Calculated properties

According to DFT-r2SCAN, Ba$_2$HfO$_4$ [I4/mmm, tetragonal] has a unit cell volume (Z = 2) of 234.0 Å³.
At the DFT-PBEsol level, CO2 [C2] shows a unit cell volume of 220.7 Å³, a number of atoms in the cell of 24 and a volume per atom of 9.196 Å³.
According to r2SCAN+rVV10, AgCd$_2$GaTe$_4$ [I$\bar{4}$2m, tetragonal] has a unit cell volume of 517.4 Å³ and a number of formula units Z of 2.
At the DFT-HSE06 level, Sr2Au2ZnSi5 [Amm2] shows a unit cell volume (20 atoms) of 396.6 Å³ and a volume per atom of 19.83 Å³.
According to r2SCAN+rVV10, PdSbAs [P2$_1$3, cubic] has a unit cell volume of 244.6 Å³, a number of formula units Z of 4 and a volume per atom of 20.38 Å³.
According to PET-OMat-S (machine-learned potential), AuNiSn2 [P3m1] has a unit cell volume (Z = 3) of 242.9 Å³.
According to DFT-r2SCAN, CuTiS2 [P3m1] has a unit cell volume (4 atoms) of 67.28 Å³ and a volume per atom of 16.82 Å³.
According to DFT-r2SCAN, Sc$_2$V$_4$Co$_3$C$_3$ [C2/c, monoclinic] has a unit cell volume of 571.2 Å³ and a number of atoms in the cell of 48.